DFT results

[HSE06] substitutional F on the O site at the Au(001)/β-Ga₂O₃(100) interface, 2.83×10¹⁴ per cm² (remark: a lone dopant may differ; an idealized interface; the same calculation in r2SCAN failed its lab check on Si and Ge): segregation energy E_seg from the β-Ga₂O₃ bulk to the interface = -0.86 eV, electron barrier change due to interface doping, Φ_Bn(doped) − Φ_Bn(clean) = -0.13 eV
[r2SCAN] PtGe₂(100)/Ge(001) interface with Ga substituted for Ge, 1.55×10¹⁴ per cm² (remark: the contact is strongly strained; an idealized interface; this method failed its lab check): energy change on moving the impurity from bulk germanium to the interface = -0.59 eV, interface segregation energy with respect to a bulk-like site in PtGe₂ = -0.16 eV, relative solute energy in bulk PtGe₂ (solute in bulk Ge taken as zero) = -0.43 eV
[HSE06] In-for-Si substitution at the abrupt interface of SiO₂ with (110)-oriented Si, 1.59×10¹⁴ per cm² (remark: an idealized interface; this method failed its lab check): energy change on moving the impurity from bulk silicon to the interface = -0.21 eV
[r2SCAN] Cu as an interstitial at the interface of CoSi2(001) on Si(001), sevenfold, 0.84×10¹⁴ per cm² (remark: another sort of site lies lower; the contact is strongly strained; an idealized interface; this method failed its lab check): energy change on moving the impurity from bulk silicon to the interface = -1.82 eV, interface segregation energy with respect to a bulk-like site in CoSi₂ = -1.10 eV